DFT results

With DFT-r2SCAN, we obtain for NbRh₃Sn₂ in Imma, #74 an energy above hull of 121 meV/atom, a cohesive energy of 5.30 eV/atom, a states at Fermi level of 0.38 per eV per atom, an unenhanced Sommerfeld coefficient of 5.40 mJ/(mol K²), a density of 10.77 g/cm³ and a formation energy with spin-orbit coupling of -0.413 eV/atom.
With DFT-r2SCAN, we obtain for CaEuCd2Pb2 in P3m1 an energy above hull of 0.0 meV/atom, a cohesive energy of 2.55 eV/atom, a states at Fermi level of 0.13 per eV per atom, an unenhanced Sommerfeld coefficient of 1.80 mJ/(mol K²), a density of 8.09 g/cm³ and a formation energy with spin-orbit coupling of -0.554 eV/atom.
Calculations on Ba₃Rh₂HfO₉ in P3̄m1, #164 with DFT-r2SCAN yield an energy above hull of 39 meV/atom, a cohesive energy of 5.68 eV/atom, a states at Fermi level of 0.53 per eV per atom, an unenhanced Sommerfeld coefficient of 18.9 mJ/(mol K²), a density of 7.80 g/cm³ and a formation energy with spin-orbit coupling of -2.424 eV/atom.
Calculations on BaPbSi2O6 in Cmcm with r2SCAN, harmonic yield a ratio of the lowest phonon gap's upper edge to its lower (1 if there is no gap) by r2SCAN of 1.06, a zero-point energy by r2SCAN of 77.7 meV per atom and a vibrational entropy at 298 K by r2SCAN of 222 J/(mol K).
Calculations on La₆SiP₂S₃ in C2/m, #12 with r2SCAN+rVV10 yield an energy above hull of 15 meV/atom, a cohesive energy of 5.88 eV/atom, a states at Fermi level of 0.32 per eV per atom, an unenhanced Sommerfeld coefficient of 9.0 mJ/(mol K²) and a density of 5.23 g/cm³.
Calculations on MnPO4·H2O in C2/c with r2SCAN+U yield an isochoric heat capacity (50 K) of 14.4 J/(mol K), an isochoric heat capacity (100 K) of 45.9 J/(mol K), an isochoric heat capacity (200 K) of 95.4 J/(mol K), an isochoric heat capacity (298 K) of 126.9 J/(mol K), an isochoric heat capacity (600 K) of 174.6 J/(mol K) and an isochoric heat capacity (1000 K) of 197.1 J/(mol K).
With DFT-r2SCAN, we obtain for Mn₈Fe₃N₈ in C2/m, #12 an energy above hull of 78 meV/atom, a cohesive energy of 4.53 eV/atom, a states at Fermi level of 0.27 per eV per atom, an unenhanced Sommerfeld coefficient of 12.0 mJ/(mol K²) and a density of 6.25 g/cm³.
With DFT-r2SCAN, we obtain for A15 Nb₃Si a vibrational entropy (50 K) of 9.6 J/(mol K), a vibrational entropy (100 K) of 39.2 J/(mol K), a vibrational entropy (200 K) of 91.2 J/(mol K), a vibrational entropy (298 K) of 127.6 J/(mol K), a vibrational entropy (600 K) of 194.8 J/(mol K) and a vibrational entropy (1000 K) of 245.2 J/(mol K).
With r2SCAN+U, we obtain for Ca₂MnIrO₆ in C2/m, #12 an energy above hull of 56 meV/atom, a states at Fermi level of 0.13 per eV per atom, an unenhanced Sommerfeld coefficient of 3.1 mJ/(mol K²), a density of 6.30 g/cm³ and a formation energy with spin-orbit coupling of -2.234 eV/atom.
Calculations on LaYNi₂Ge₄ in Amm2, #38 with PBEsol+DMFT yield an electronic heat capacity coefficient γ of 9.128 mJ/(mol K²).
With PBEsol+DMFT, we obtain for VHfNbS₆ in R3, #146 an electronic heat capacity coefficient γ of 43.461 mJ/(mol K²).
Calculations on IrRu₃ in P6₃/mmc, #194 with PET-OMAD-S (machine-learned potential) yield a mean linear thermal expansion coefficient at 300 K of 5.788 10⁻⁶/K, a mean Grüneisen parameter at 300 K of 2.054, a heat capacity at constant pressure at 300 K of 93.48 J/(mol K) and an entropy at 298.15 K of 113.28 J/(mol K).